Calculated properties

hexagonal AcTeF (space group P6̄m2, No. 187) by r2SCAN shifted to the HSE06 gap with spin–orbit coupling → calculated onset–gap separation (E_onset − E_gap) 0.23 eV, absorption threshold for vertical transitions at α = 10 μm⁻¹ 3.13 eV, α at 589 nm (direct transitions only) 2.3 per μm, ideal solar conversion efficiency of a 0.5 micron thick PV cell without phonon-assisted absorption 24.5 %